DFT results

[r²SCAN] KAg2 [P63/mmc]: potassium 3p occupation number per atom = 6.0, band center ε_3p − E_F of occupied K states = -15.33 eV, silver 4d occupation number per atom = 9.9, band center ε_4d − E_F of occupied Ag states = -4.79 eV
[r²SCAN] CsGaBP2O8(OH) [P21/c]: cesium 5p occupation number per atom = 6.0, cesium 5p band centre (filled states only, valence band top at zero) = -5.49 eV, gallium 4s occupation number per atom = 0.5, gallium 4s band centre (filled states only, valence band top at zero) = -7.32 eV, gallium 4p occupation number per atom = 0.8, gallium 4p band centre (filled states only, valence band top at zero) = -5.07 eV